Calculations on C2H2BClF3N (P-1) with r2SCAN+rVV10 yield a ΔHf of -1.25 eV/atom.
Calculations on silane (SiH4) (I-43m) ((111)-plane biaxial strain: -1.6%) with optPBE-vdW yield a mean atomic volume of 13.7 A^3/atom.
With r2SCAN + SOC, we obtain for C9H11N3O2S (P-1) a band gap Eg including spin-orbit coupling (r2SCAN) of 2.55 eV.
Calculations on MgHgTe2 (R3m) with HSE06 yield a calculated minimum direct band gap of 0.99 eV, a ρ of 5.77 g/cm3 and a ΔE vs. competing phases of 8 meV per atom.